Calculated properties

orthorhombic lithium manganese silicate (Li₂MnSiO₄) in No. 62 | r²SCAN+U | field gradient Vzz (Li): 0.069 ×10²¹ V/m² | field gradient's asymmetry (Li): 0.71 | quadrupole coupling size (Li): 0.066 MHz | highest NQR line (Li): 0.036 MHz | field gradient Vzz (Mn): -3.75 ×10²¹ V/m² | field gradient's asymmetry (Mn): 0.57
monoclinic Tl₃Mn₂CrS₆ in No. 12 | r2SCAN | field gradient Vzz (Mn): 0.82 ×10²¹ V/m² | field gradient's asymmetry (Mn): 0.18 | quadrupole coupling size (Mn): 6.52 MHz | highest NQR line (Mn): 1.94 MHz | field gradient Vzz (Cr): 0.60 ×10²¹ V/m² | field gradient's asymmetry (Cr): 0.02
La2Pd5Ga3 in Ibam | r2SCAN | field gradient Vzz (La): 2.40 ×10²¹ V/m² | field gradient's asymmetry (La): 0.44 | quadrupole coupling size (La): 12.0 MHz | highest NQR line (La): 2.52 MHz
monoclinic C₇H₇ClCuN in No. 14 | r²SCAN+rVV10 | field gradient Vzz (N): -5.90 ×10²¹ V/m² | field gradient's asymmetry (N): 0.06 | quadrupole coupling size (N): 2.92 MHz | highest NQR line (N): 2.23 MHz | field gradient Vzz (Cu): -3.08 ×10²¹ V/m² | field gradient's asymmetry (Cu): 0.48